First-principles data

We ran r²SCAN on Mg₃HgS₄ (space group No. 215) and found that its quadrupole asymmetry parameter for sulfur is 0.00, its S quadrupolar coupling constant CQ (absolute value) is 9.72 MHz and its highest nuclear quadrupole resonance frequency of sulfur is 4.86 MHz.